K4MnMo4O15 [P-3] by r2SCAN+U -> electrons per atom (filled shells, O 2p) 4.8, band centre from the valence band top (filled shells, O 2p) -2.92 eV
Pu2Rh3As [R-3m] by r2SCAN -> electrons per atom (filled shells, Pu 6d) 2.3, band centre from the Fermi level (filled shells, Pu 6d) -3.08 eV, electrons per atom (filled shells, Pu 5f) 5.3, band centre from the Fermi level (filled shells, Pu 5f) -1.28 eV, electrons per atom (filled shells, Rh 4d) 8.2, band centre from the Fermi level (filled shells, Rh 4d) -2.84 eV
VSbO4 [Pnna] by r2SCAN -> electrons per atom (filled shells, V 3d) 2.9, band centre from the valence band top (filled shells, V 3d) -4.23 eV, electrons per atom (filled shells, Sb 5s) 1.6, band centre from the valence band top (filled shells, Sb 5s) -6.18 eV, electrons per atom (filled shells, Sb 5p) 1.4, band centre from the valence band top (filled shells, Sb 5p) -4.03 eV
Pd5Te2 [C2/m] by r2SCAN -> electrons per atom (filled shells, Pd 4d) 9.3, band centre from the Fermi level (filled shells, Pd 4d) -2.75 eV, electrons per atom (filled shells, Te 5s) 1.8, band centre from the Fermi level (filled shells, Te 5s) -12.43 eV, electrons per atom (filled shells, Te 5p) 4.0, band centre from the Fermi level (filled shells, Te 5p) -4.93 eV
TiCo3 [R-3m] by r2SCAN -> electrons per atom (filled shells, Ti 3d) 3.0, band centre from the Fermi level (filled shells, Ti 3d) -2.46 eV, electrons per atom (filled shells, Co 3d) 7.8, band centre from the Fermi level (filled shells, Co 3d) -2.33 eV
Ba3Pd4Au4 [I-43m] by r2SCAN -> electrons per atom (filled shells, Ba 5p) 6.0, band centre from the Fermi level (filled shells, Ba 5p) -13.87 eV, electrons per atom (filled shells, Pd 4d) 9.5, band centre from the Fermi level (filled shells, Pd 4d) -2.21 eV, electrons per atom (filled shells, Au 5d) 9.8, band centre from the Fermi level (filled shells, Au 5d) -4.02 eV
Pd3BiAs [Immm] by r2SCAN -> electrons per atom (filled shells, As 4s) 1.6, band centre from the Fermi level (filled shells, As 4s) -11.98 eV, electrons per atom (filled shells, As 4p) 3.5, band centre from the Fermi level (filled shells, As 4p) -4.88 eV
CuZnSe2 [P3m1] by r2SCAN -> electrons per atom (filled shells, Cu 3d) 9.6, band centre from the Fermi level (filled shells, Cu 3d) -2.28 eV, electrons per atom (filled shells, Zn 3d) 10, band centre from the Fermi level (filled shells, Zn 3d) -6.52 eV, electrons per atom (filled shells, Se 4p) 5.0, band centre from the Fermi level (filled shells, Se 4p) -2.74 eV
NaTlCeCl6 [P-31c] by r2SCAN+rVV10 -> electrons per atom (filled shells, Cl 3p) 5.4, band centre from the valence band top (filled shells, Cl 3p) -1.90 eV
K2GaPuBr6 [P21/c] by r2SCAN+U -> electrons per atom (filled shells, Pu 5f) 5.3, band centre from the valence band top (filled shells, Pu 5f) -0.84 eV, electrons per atom (filled shells, Br 4p) 5.4, band centre from the valence band top (filled shells, Br 4p) -2.27 eV
Zr5TaRh6 [C2/m] by r2SCAN -> electrons per atom (filled shells, Zr 4d) 2.9, band centre from the Fermi level (filled shells, Zr 4d) -2.63 eV, electrons per atom (filled shells, Ta 5d) 3.8, band centre from the Fermi level (filled shells, Ta 5d) -3.48 eV, electrons per atom (filled shells, Rh 4d) 8.3, band centre from the Fermi level (filled shells, Rh 4d) -3.21 eV
Sr3Ni2Si3 [Cmcm] by r2SCAN -> electrons per atom (filled shells, Ni 3d) 9.0, band centre from the Fermi level (filled shells, Ni 3d) -2.04 eV, electrons per atom (filled shells, Si 3p) 3.5, band centre from the Fermi level (filled shells, Si 3p) -2.49 eV
Pd5Ga2Ge [Pbam] by r2SCAN -> electrons per atom (filled shells, Pd 4d) 9.3, band centre from the Fermi level (filled shells, Pd 4d) -3.53 eV, electrons per atom (filled shells, Ga 4s) 1.2, band centre from the Fermi level (filled shells, Ga 4s) -7.30 eV, electrons per atom (filled shells, Ga 4p) 2.1, band centre from the Fermi level (filled shells, Ga 4p) -4.03 eV
Hf2Ti4Ga3N3 [C2/c] by r2SCAN -> electrons per atom (filled shells, Ga 4p) 2.3, band centre from the Fermi level (filled shells, Ga 4p) -3.18 eV, electrons per atom (filled shells, N 2p) 4.1, band centre from the Fermi level (filled shells, N 2p) -5.69 eV
Na3CoO3 [P-1] by r2SCAN+U -> electrons per atom (filled shells, Co 3d) 6.9, band centre from the valence band top (filled shells, Co 3d) -4.00 eV, electrons per atom (filled shells, O 2p) 5.2, band centre from the valence band top (filled shells, O 2p) -1.92 eV
Rb2Pt(OH)6 [P-3] by r2SCAN+rVV10 -> electrons per atom (filled shells, H 1s) 0.3, band centre from the valence band top (filled shells, H 1s) -6.09 eV
CeCuSi [P63/mmc] by r2SCAN -> electrons per atom (filled shells, Si 3p) 3.2, band centre from the Fermi level (filled shells, Si 3p) -2.18 eV
CuUO4 [P21/c] by r2SCAN+U -> electrons per atom (filled shells, Cu 3d) 9.1, band centre from the valence band top (filled shells, Cu 3d) -3.39 eV, electrons per atom (filled shells, U 6d) 1.7, band centre from the valence band top (filled shells, U 6d) -3.57 eV, electrons per atom (filled shells, U 5f) 2.5, band centre from the valence band top (filled shells, U 5f) -2.12 eV
Ti3VW [P-1] by r2SCAN -> electrons per atom (filled shells, Ti 3d) 2.9, band centre from the Fermi level (filled shells, Ti 3d) -1.34 eV, electrons per atom (filled shells, V 3d) 3.9, band centre from the Fermi level (filled shells, V 3d) -1.45 eV, electrons per atom (filled shells, W 5d) 5.2, band centre from the Fermi level (filled shells, W 5d) -1.93 eV
BaCa2Ag2Sn2 [R-3m] by r2SCAN -> electrons per atom (filled shells, Sn 5p) 4.2, band centre from the Fermi level (filled shells, Sn 5p) -1.66 eV
CoC4N2H4Cl2 [Cmmm] by r2SCAN+rVV10 -> electrons per atom (filled shells, H 1s) 0.6, band centre from the valence band top (filled shells, H 1s) -6.48 eV, electrons per atom (filled shells, Cl 3p) 5.6, band centre from the valence band top (filled shells, Cl 3p) -2.48 eV
Ni3PdGa3Al [R3] by r2SCAN -> electrons per atom (filled shells, Ga 4p) 2.3, band centre from the Fermi level (filled shells, Ga 4p) -4.13 eV, electrons per atom (filled shells, Al 3p) 2.2, band centre from the Fermi level (filled shells, Al 3p) -4.10 eV
Ag3RuI2Cl6 [C2/m] by r2SCAN+rVV10 -> electrons per atom (filled shells, Cl 3p) 5.4, band centre from the Fermi level (filled shells, Cl 3p) -3.32 eV
C12H19BiCl2N2 [P-1] by r2SCAN+rVV10 -> electrons per atom (filled shells, N 2p) 3.1, band centre from the valence band top (filled shells, N 2p) -4.33 eV, electrons per atom (filled shells, H 1s) 0.7, band centre from the valence band top (filled shells, H 1s) -5.11 eV, electrons per atom (filled shells, C 2p) 2.9, band centre from the valence band top (filled shells, C 2p) -4.67 eV
BiIn3Br6 [P21/c] by r2SCAN+rVV10 -> electrons per atom (filled shells, Bi 6s) 2.0, band centre from the valence band top (filled shells, Bi 6s) -10.52 eV, electrons per atom (filled shells, Bi 6p) 2.0, electrons per atom (filled shells, In 5s) 1.9, band centre from the valence band top (filled shells, In 5s) -2.71 eV, electrons per atom (filled shells, In 5p) 0.9
KLi3SiS4 [P-1] by r2SCAN -> electrons per atom (filled shells, K 3p) 6.0, band centre from the valence band top (filled shells, K 3p) -12.87 eV, electrons per atom (filled shells, Si 3p) 2.2, electrons per atom (filled shells, S 3p) 5.1, band centre from the valence band top (filled shells, S 3p) -1.66 eV
PdIn5S8 [F-43m] by r2SCAN -> electrons per atom (filled shells, Pd 4d) 9.0, band centre from the Fermi level (filled shells, Pd 4d) -2.16 eV, electrons per atom (filled shells, In 5s) 0.9, band centre from the Fermi level (filled shells, In 5s) -6.86 eV, electrons per atom (filled shells, In 5p) 1.5, electrons per atom (filled shells, S 3p) 4.6
PuPdGa [P63/mmc] by r2SCAN -> electrons per atom (filled shells, Pu 6d) 2.4, band centre from the Fermi level (filled shells, Pu 6d) -2.93 eV, electrons per atom (filled shells, Pu 5f) 5.4, band centre from the Fermi level (filled shells, Pu 5f) -1.05 eV, electrons per atom (filled shells, Pd 4d) 9.1, band centre from the Fermi level (filled shells, Pd 4d) -3.40 eV
La2AgAu4Si3 [P-4m2] by r2SCAN -> electrons per atom (filled shells, La 5d) 2.2, band centre from the Fermi level (filled shells, La 5d) -2.80 eV, electrons per atom (filled shells, La 4f) 0.2, band centre from the Fermi level (filled shells, La 4f) -2.13 eV, electrons per atom (filled shells, Ag 4d) 9.8, band centre from the Fermi level (filled shells, Ag 4d) -5.03 eV
SrLaMnN4 [P21/m] by r2SCAN -> electrons per atom (filled shells, N 2p) 4.0, band centre from the valence band top (filled shells, N 2p) -2.11 eV
MgPd6Sb2 [C2/m] by r2SCAN -> electrons per atom (filled shells, Pd 4d) 9.4, band centre from the Fermi level (filled shells, Pd 4d) -3.09 eV, electrons per atom (filled shells, Sb 5s) 1.6, band centre from the Fermi level (filled shells, Sb 5s) -10.39 eV, electrons per atom (filled shells, Sb 5p) 3.4, band centre from the Fermi level (filled shells, Sb 5p) -4.52 eV
La3YO [Pm-3m] by r2SCAN+rVV10 -> electrons per atom (filled shells, La 5d) 2.2, band centre from the Fermi level (filled shells, La 5d) -1.14 eV, electrons per atom (filled shells, La 4f) 0.1, band centre from the Fermi level (filled shells, La 4f) -1.73 eV, electrons per atom (filled shells, Y 4d) 1.7, band centre from the Fermi level (filled shells, Y 4d) -0.73 eV